Simulation summary

- SrAu4Sn12 (Im-3, no. 204): r2SCAN ω_p 2.97 eV, root-mean-square Fermi velocity 5.00 ×10⁵ m/s, electrical resistivity times electron MFP 30.9 ×10⁻¹⁶ Ω m²
- Y3GaC3 (Pmma): r2SCAN shortest C–C distance 1.32 Å, minimum Ga–C interatomic distance 2.03 Å, minimum Y–C interatomic distance 2.35 Å
- Ca3Ag4Ga2 (C2/m): r2SCAN electric field gradient V_zz at Ga 8.11 ×10²¹ V/m², Ga-site field-gradient asymmetry parameter 0.36, unsigned quadrupole coupling constant (QCC) of Ga 33.5 MHz, highest nuclear quadrupole resonance frequency of gallium 17.1 MHz
- Sr2YUO6 (P2_1/c, no. 14): r²SCAN+U average net Bader charge per Sr atom 1.61 e, average net Bader charge per Y atom 2.22 e, average net Bader charge per U atom 2.77 e, average net Bader charge per O atom -1.37 e
- MgCd4Se3S2 (C2): PET-OMAD-S+D3(BJ) (machine-learned potential) heat of formation -0.70 eV atom⁻¹
- CaMnPd6 (P4/mmm, no. 123): r2SCAN electron occupation of the 3d subshell per manganese atom 5.4, Mn 3d-band center vs. E_F (occupied states) -2.96 eV, electron occupation of the 4d subshell per palladium atom 9.4, Pd 4d-band center vs. E_F (occupied states) -2.45 eV
- SnGe8Si3 (Pmm2, no. 25): r²SCAN+SOC (remark: doubtful: the gap is so narrow that the bands may be inverted) hole effective mass (harmonic mean over directions) 0.091 mₑ
- C34H44 (P-1, no. 2), at 0.5 gigapascals: r²SCAN+D4 calculated band gap 1.62 eV
- Th2TcCo3 (R-3m), no spin: r2SCAN mass density 12.37 g/cc, E_coh per atom 5.35 eV atom⁻¹, D(E_F) 1.553 per eV per atom
- orthorhombic CoTe2 (Pnnm): r2SCAN N(E_F) including spin-orbit coupling 0.26 per eV per atom
- Mg4Zn3 (P6_3/m, no. 176), (0001) surface, slab thickness = 6.9 Å: r²SCAN+D3(BJ)-ATM calculated band gap 0.00 eV
- Y(CN2)F (P2_1/m, no. 11), temperature: 300 K: r2SCAN median MFP of heat-carrying phonons 24 nm, median group velocity v_g of the heat carriers 3.3 km/s, median τ of heat-carrying phonons 6.6 ps
- SmBi8 (P-3m1, no. 164), (10-16) surface: r²SCAN+rVV10 surface formation energy 0.37 J m-2
- VW2MnB4 (Pmm2, no. 25): r2SCAN mass density 11.15 g/cc, energy relative to competing phases 18 meV atom⁻¹, E_coh per atom 6.63 eV atom⁻¹, D(E_F) 0.33 per eV per atom
- D019 Mn3Ge, dilute limit of La doping: r2SCAN (remark: it replaces Mn; with a chemical potential of -0.05 eV for the replaced atom) heat of solution ΔH_sol from the pure element 2.29 eV
- CrBF6 (P-1, no. 2): r²SCAN+U average volume per atom 12.2 Å^3/atom
- BaCu2P2 (P4/nmm, no. 129): r2SCAN mass density 5.939 g/cc, nearest-neighbor distance averaged over all atoms 2.602 Å, cell length a 4.290 Å, c 9.917 Å, P-site bond distance averaged over the first neighbor shell 2.461 Å
- Ti2O3F (Pnnm, no. 58): HSE06 calculated smallest direct gap 1.48 eV
- B2 GdZn: r2SCAN N(E_F) 0.61 per eV per atom
- LiBi2OsO6 (R3, no. 146): HSE06 calculated band gap 2.10 eV
- MoCu3 (Pmmn, no. 59), constrained to the MoNi3 lattice: PBEsol wavenumber of the lowest-lying optical phonon at the Brillouin zone centre (negative if imaginary) 112.4 1/cm
- ordered Ga0.4Al0.6P (Cm, no. 8), ε_[100] = -0.75%, uniaxial: HSE06 calculated smallest direct gap 2.842 eV, median optical transition energy 5.548 eV
- LiGeP (R3m): PBEsol average volume per atom 18.5 Å^3/atom
- Sr32Ge7RuN32 (C2, no. 5), (021) surface: r2SCAN surface formation energy 0.68 J m-2
- La2CuAg (Amm2, no. 38): r2SCAN μ_0M 0.037 T, spin polarization P at the Fermi energy 8 %
- PrAuAl (Pnma, no. 62): r2SCAN minimum Au–Al interatomic distance 2.67 Å, minimum Pr–Au interatomic distance 3.13 Å
- Gd3Co4Ge4 (Immm): r2SCAN bulk modulus B 104 GPa
- BN (boron nitride) (F-43m, no. 216), Zn_i diffusion, zinc-blende, q=0: r2SCAN (remark: At the highest saddle the closed shell isn't the lowest electronic state) 3D migration barrier 4.33 eV
- Na2Cd(SO4)2 (sodium cadmium sulfate) (C2/c, no. 15): r2SCAN largest ω_LO among the polar modes 1215 1/cm
- P-4m2 InGaAs2(100) [zincblende (110)] on P-4m2 AlInAs2(100) [zincblende (110)]: r²SCAN+rVV10 with HSE06 band edges (remark: not checked against measurements) E_v(InGaAs2) - E_v(AlInAs2) 0.31 eV, E_c(InGaAs2) - E_c(AlInAs2) -0.53 eV
- ZrCoSi (Pnma, no. 62): r2SCAN mean Co spin magnetic moment including the spin polarization it induces 0.81 μ_B
- CuInSiTe4 (I-4, no. 82): r²SCAN+rVV10 one-dimensional r.m.s. amplitude of vibration of copper atoms at 0 K 0.053 Å, one-dimensional r.m.s. amplitude of vibration of indium atoms at 0 K 0.043 Å, one-dimensional r.m.s. amplitude of vibration of silicon atoms at 0 K 0.052 Å, one-dimensional r.m.s. amplitude of vibration of tellurium atoms at 0 K 0.041 Å